DFT results

compound & measured & method & mean linear thermal expansion coefficient at 300 K [10⁻⁶/K] & mean Grüneisen parameter at 300 K & heat capacity at constant pressure at 300 K [J/(mol K)] & entropy at 298.15 K [J/(mol K)] \\
\hline
cubic boron monoarsenide (BAs) & linear thermal expansion coefficient = 3.6 10⁻⁶/K (298 K, X-ray and neutron diffraction), Grüneisen parameter = 0.82 (cubic), heat capacity = 34 J/(mol K) (zincblende, 300 K), standard entropy = 31.5 J/(mol K) (298 K) & PBEsol & 3.930 & 0.796 & 34.38 & 31.68 \\
D0c Pt$_3$Al & - & PBEsol & 8.826 & 2.425 & 97.64 & 145.24 \\